According to r2SCAN with HSE06 band edges, a barium monovacancy in Ba₂Ca(BO₃)₂ (space group C2/m) (remark: further charges may be stable) has a zero-phonon transition energy for electron capture by the q = -1 defect of 4.22 eV, an E_rel (e⁻ capture at q = -1) of 1.09 eV, a mean energy of the phonons coupled to electron capture by a center of charge -1 of 81 meV, a lower bound on the Huang–Rhys factor S for electron capture in charge state -1 of 13.5, a classical barrier for nonradiative electron capture in the -1 charge state of 2.24 eV and a luminescence peak if a centre of charge -1 captures an electron radiatively of 3.12 eV. At the r2SCAN with HSE06 band edges level, interstitial O in monazite-type BiPO4 (space group P21/c) (remark: further charges may be stable) shows a zero-phonon transition energy for electron capture by the q = -1 defect of 3.03 eV, an E_rel (e⁻ capture at q = -1) of 2.24 eV, a mean energy of the phonons coupled to electron capture by a center of charge -1 of 65 meV and a classical barrier for nonradiative electron capture in the -1 charge state of 0.07 eV. According to r2SCAN+rVV10 with HSE06 band edges, the praseodymium self-interstitial in CsPrS₂ (space group R3̄m) has a ZPL (h⁺ capture at q = +2) of 2.11 eV, a lattice relaxation energy for hole capture by the +2 charge state of 0.30 eV, an average phonon energy for hole capture in charge state +2 of 28 meV, a lower bound on the Huang–Rhys factor S for hole capture in charge state +2 of 10.9, a classical barrier for nonradiative hole capture in charge state +2 of 2.67 eV and a luminescence band maximum for radiative capture of a hole by the defect with charge +2 of 1.80 eV. At the r2SCAN with HSE06 band edges level, interstitial O in TiSiO4 (space group F-43m) shows a ZPL (h⁺ capture at q = -1) of 3.36 eV and a lattice relaxation energy for hole capture by the -1 charge state of 2.56 eV. According to r2SCAN with HSE06 band edges, a substitutional lithium impurity at the magnesium site in Mg₂NF (space group I4₁/amd) (remark: further charges may be stable) has a zero-phonon transition energy for electron capture by the q = 0 defect of 2.44 eV, an E_rel (e⁻ capture at q = 0) of 0.92 eV, a mean energy of the phonons coupled to electron capture by a center of charge 0 of 62 meV, a lower bound on the Huang–Rhys factor S for electron capture in charge state 0 of 14.9, a classical barrier for nonradiative electron capture in the 0 charge state of 0.63 eV and a luminescence peak if a centre of charge 0 captures an electron radiatively of 1.52 eV. According to r2SCAN with HSE06 band edges, a substitutional fluorine impurity at the oxygen site in Sr₂GaNbO₆ (space group I4/m) (site 8h at 0.22 0.28 0) (remark: further charges may be stable) has a ZPL (h⁺ capture at q = 0) of 4.00 eV, a lattice relaxation energy for hole capture by the 0 charge state of 0.97 eV, an average phonon energy for hole capture in charge state 0 of 80 meV, a lower bound on the Huang–Rhys factor S for hole capture in charge state 0 of 12.0, a classical barrier for nonradiative hole capture in charge state 0 of 2.37 eV and a luminescence band maximum for radiative capture of a hole by the defect with charge 0 of 3.03 eV. At the r2SCAN with HSE06 band edges level, a substitutional molybdenum impurity at the arsenic site in AuAsO₄ (space group C2/c) shows a ZPL (h⁺ capture at q = 0) of 2.08 eV, a lattice relaxation energy for hole capture by the 0 charge state of 0.28 eV, an average phonon energy for hole capture in charge state 0 of 80 meV, a lower bound on the Huang–Rhys factor S for hole capture in charge state 0 of 3.5, a classical barrier for nonradiative hole capture in charge state 0 of 2.84 eV and a luminescence band maximum for radiative capture of a hole by the defect with charge 0 of 1.80 eV. At the r2SCAN with HSE06 band edges level, a substitutional cerium impurity at the calcium site in rock-salt calcia (space group Fm3̄m) (remark: further charges may be stable) shows a ZPL (h⁺ capture at q = +1) of 2.78 eV, a lattice relaxation energy for hole capture by the +1 charge state of 0.89 eV, an average phonon energy for hole capture in charge state +1 of 63 meV, a lower bound on the Huang–Rhys factor S for hole capture in charge state +1 of 14.0, a classical barrier for nonradiative hole capture in charge state +1 of 1.01 eV and a luminescence band maximum for radiative capture of a hole by the defect with charge +1 of 1.89 eV. At the r2SCAN with HSE06 band edges level, Nb on Mo's site in BaMo4O8(PO4)2 (space group I-42m) shows a ZPL (h⁺ capture at q = -1) of 2.24 eV, a lattice relaxation energy for hole capture by the -1 charge state of 1.07 eV, an average phonon energy for hole capture in charge state -1 of 62 meV, a lower bound on the Huang–Rhys factor S for hole capture in charge state -1 of 17.3, a classical barrier for nonradiative hole capture in charge state -1 of 0.31 eV and a luminescence band maximum for radiative capture of a hole by the defect with charge -1 of 1.16 eV. According to DD-RSH-CAM, a substitutional hafnium impurity at the lithium site in trigonal lithium metaniobate has a ZPL (h⁺ capture at q = +2) of 4.77 eV, a lattice relaxation energy for hole capture by the +2 charge state of 0.78 eV, an average phonon energy for hole capture in charge state +2 of 98 meV, a lower bound on the Huang–Rhys factor S for hole capture in charge state +2 of 7.9, a classical barrier for nonradiative hole capture in charge state +2 of 5.14 eV and a luminescence band maximum for radiative capture of a hole by the defect with charge +2 of 3.99 eV.